AlSiTe (space group R-3m) by r²SCAN → unit cell volume (hexagonal axes) 504.2 Å³, number of formula units Z 6
ZrNiAs (space group Pnma) by r²SCAN → unit cell volume (Z = 4) 183.7 Å³
BaSrTeBr<sub>2</sub> (space group P2/m) by rVV10 → unit cell volume 391.6 Å³, number of atoms in the cell 10
LaBiAl<sub>2</sub>O<sub>6</sub> (space group R3) by MACE-MPA-0 (machine-learned potential) → unit cell volume (hexagonal axes, 30 atoms) 340.7 Å³